First-principles data

With PET-OMAD-S+D3(BJ) (machine-learned potential), we obtain for a free-standing 2D crystal of rhombohedral MoS2 (2 layers) a cleaving energy of 0.91 J/m². Calculations on a sheet of BiSb3Se4Te2 (Pm) (2 layers) with SevenNet-l3i5+D3(BJ) (machine-learned potential) yield a cleaving energy of 0.41 J/m². Calculations on a free-standing 2D crystal of monoclinic BiInSb4Te9 (Cm) (1 layer) with PBE+D3(BJ) yield a cleaving energy of 0.46 J/m². With PBE+D3(BJ), we obtain for a free-standing 2D crystal of monoclinic In6Se5S (Cm) (1 layer) a cleaving energy of 0.31 J/m². Calculations on a sheet of PbSiAsSb (R3m) (2 layers) with rev-vdW-DF2 yield a cleaving energy of 0.22 J/m². With rev-vdW-DF2, we obtain for a free-standing 2D crystal of orthorhombic BN (Fmm2) (2 layers) a cleaving energy of 0.36 J/m². With PBE+D3(BJ), we obtain for a free-standing 2D crystal of monoclinic copper gallium iodide (CuGaI4) (C2/m) (2 layers) a cleaving energy of 0.27 J/m². With rVV10, we obtain for a sheet of SnGeS2 (Pmc21) (1 layer) a cleaving energy of 0.55 J/m². Calculations on a free-standing 2D crystal of O1-NiO2 (2 layers) with PBE+D3(BJ) yield a cleaving energy of 0.34 J/m². With PBE+D3(BJ), we obtain for a free-standing 2D crystal of orthorhombic ordered W0.5Mo0.5Se2 (Pmmn) (3 layers) a cleaving energy of 0.59 J/m². Calculations on a sheet of ε-GaTe (P-6m2) (2 layers) with rev-vdW-DF2 yield a cleaving energy of 0.24 J/m². With r2SCAN+D3(BJ), we obtain for a free-standing 2D crystal of rhombohedral Sb2STe2 (R3m) (1 layer) (remark: doubtful: it includes the strain energy of another functional's geometry) a cleaving energy of 0.35 J/m².